DFT results

With a hydrogen-like model (on r2SCAN's band mass), we obtain for germanium replacing phosphorus (Ge$_{P}$) in BiGa$_{2}$P in I$\bar{4}$2d (remark: a hydrogen-like estimate) a defect's acceptor level, above the valence-band top of 0.01 eV and a defect's deepest level, from the nearer band edge of 0.01 eV.
With r2SCAN, against HSE06's band edges, we obtain for a cadmium-on-indium antisite defect (Cd$_{In}$) in In$_{2}$CdGeN$_{4}$ in I$\bar{4}$2m a defect's acceptor level, above the valence-band top of 0.21 eV and a defect's deepest level, from the nearer band edge of 0.21 eV.
With a hydrogen-like model (on r2SCAN's band mass), we obtain for sodium replacing beryllium (Na$_{Be}$) in ZnBeSi$_{2}$As$_{4}$ in I$\bar{4}$ (remark: a hydrogen-like estimate) a defect's acceptor level, above the valence-band top of 0.05 eV and a defect's deepest level, from the nearer band edge of 0.05 eV.
Calculations on interstitial F in In2SbAs in P-4m2 with a hydrogen-like model (on r2SCAN+rVV10's band mass) (remark: a hydrogen-like estimate) yield a defect's acceptor level, above the valence-band top of 0.04 eV and a defect's deepest level, from the nearer band edge of 0.04 eV.
With r2SCAN, against HSE06's band edges, we obtain for the chlorine interstitial (Cl$_{i}$) in ZnCN$_{2}$ in I$\bar{4}$2d a defect's acceptor level, above the valence-band top of 1.62 eV and a defect's deepest level, from the nearer band edge of 1.62 eV.
Calculations on sodium replacing cadmium (Na$_{Cd}$) in Cd$_{4}$Te$_{3}$Se in Pmm2 with r2SCAN+rVV10, against HSE06's band edges yield a defect's acceptor level, above the valence-band top of 0.21 eV and a defect's deepest level, from the nearer band edge of 0.21 eV.
With r2SCAN, against HSE06's band edges, we obtain for Mg on Sc's site in AgScCl4 in Cmmm a defect's acceptor level, above the valence-band top of 0.82 eV, a defect's deepest level, from the nearer band edge of 0.82 eV, a peak energy of the acceptor's emission of 1.87 eV and a defect's classical barrier to capture of 1.53 eV.
Calculations on Au on Hg's site in HgZn3Se4 in Pmn21 with r2SCAN+rVV10, against HSE06's band edges yield a defect's acceptor level, above the valence-band top of 0.70 eV, a defect's deepest level, from the nearer band edge of 0.70 eV, a peak of the defect's emission of 0.81 eV and a defect's classical barrier to capture of 0.94 eV.
Calculations on calcium replacing lanthanum (Ca$_{La}$) in La$_{2}$O$_{2}$Te in I4/mmm with a hydrogen-like model (on r2SCAN's band mass) (remark: a hydrogen-like estimate) yield a defect's acceptor level, above the valence-band top of 0.02 eV and a defect's deepest level, from the nearer band edge of 0.02 eV.